Crystal & Space group & Method & Result \\
\hline
PtTiS$_4$ & No. 10 & rev-vdW-DF2 & volume of the conventional unit cell 113.5 Å³; number of atoms in the cell 6 \\
ScCa$_2$SbO$_6$ & No. 225 & DFT-PBEsol & volume of the conventional unit cell 504.7 Å³; number of atoms in the cell 40 \\
thorium diselenide & No. 164 & r2SCAN+rVV10 & unit-cell volume (3 atoms) 99.84 Å³ \\
Sc6C3Se2 & C2/m & DFT (LDA) & volume of the unit cell (22 atoms) 358.2 Å³ \\
PdHfSi$_2$ & No. 26 & DFT-PBEsol & volume of the unit cell 126.7 Å³; number of atoms in the cell 8 \\
Ta$_2$TiSi$_6$ & No. 21 & DFT-r2SCAN & unit cell volume (18 atoms) 256.6 Å³ \\
omega-phase titanium & - & EAM (force field) & volume of the conventional unit cell (3 atoms) 54.32 Å³ \\
In$_2$PbS$_4$ & No. 62 & r2SCAN+rVV10 & volume of the unit cell 621.9 Å³; number of formula units Z 4 \\
cubic Tl2SiF6 & Fm-3m & DFT-HSE06 & unit cell volume 641.9 Å³; number of atoms in the cell 36 \\
gallium antimonide & No. 129 & DFT-PBE & unit cell volume 104.1 Å³; number of atoms in the cell 4 \\
GaAlO$_3$ & No. 161 & DFT (LDA) & unit cell volume (hexagonal axes) 266.9 Å³; number of atoms in the cell 30 \\
Ca$_3$BeO$_4$ & No. 121 & DFT-PBEsol & cell volume V 204.9 Å³; number of atoms in the cell 16 \\
VScO$_3$ & No. 186 & r2SCAN+U & unit cell volume 113.2 Å³; number of formula units Z 2 \\
Al$_3$CuCo & No. 156 & DFT-r2SCAN & cell volume (Z = 1) 69.30 Å³; volume per atom 13.86 Å³ \\
Mg2TaVO6 & P21/m & r2SCAN+U & unit cell volume (Z = 2) 206.8 Å³; volume per atom 10.34 Å³ \\
Sb$_2$InSn & No. 123 & PBEsol+D3(BJ)-ATM+SOC & volume of the unit cell 107.2 Å³; number of atoms in the cell 4 \\
ZnTa$_3$ & No. 223 & DFT-PBEsol & volume of the unit cell (Z = 2) 133.8 Å³ \\
Th$_2$CCl$_2$ & No. 164 & r2SCAN+rVV10 & conventional cell volume 121.0 Å³; number of formula units Z 1 \\
BiGa$_6$Ca$_3$Sb$_2$ & No. 12 & DFT-PBEsol & unit cell volume (Z = 2) 541.3 Å³ \\
CaLi5 & P6/mmm & DFT-r2SCAN & cell volume (6 atoms) 150.8 Å³ \\
HfZr & P-6m2 & DFT-r2SCAN & volume of the conventional unit cell 45.74 Å³; number of formula units Z 1 \\
Ni$_2$BiSr$_5$O$_{10}$ & No. 139 & DFT-r2SCAN & volume of the unit cell (36 atoms) 492.5 Å³ \\
ScMg$_4$Na & No. 216 & SevenNet-0 (machine-learned potential) & cell volume (Z = 4) 611.5 Å³ \\
nickel orthoborate & No. 58 & r2SCAN+U & cell volume V 200.9 Å³; number of formula units Z 2 \\